Calculations on YF3(001) (β-YF3 type) with a La(001) overlayer with r2SCAN+rVV10 yield an interface spacing of 1.99 Å. With r2SCAN+rVV10, we obtain for monolayer MoSe2 on NbN(100) an interface distance d of 2.89 Å, a work function Φ of the contact of 3.13 eV and a shift of the vacuum level caused by the 2D overlayer of 1.03 eV. With r2SCAN+rVV10, we obtain for Al2O3(100) (β-gallia structure) with a Ru(0001) overlayer an interface spacing of 2.43 Å. Calculations on ZrSiO4(100) (zircon type) with a Sc(0001) overlayer with r2SCAN+rVV10 yield an interface spacing of 1.57 Å.